Computed values

| crystal | space group | functional | linear expansion coefficient α at 300 K from MD with a DFT-corrected force field [ppm/°C] |
|---|---|---|---|
| Cu5O2(AsO4)2 | P-1 | PET-OMat corrected by r2SCAN, by classical dynamics at 300 K | 11.5 |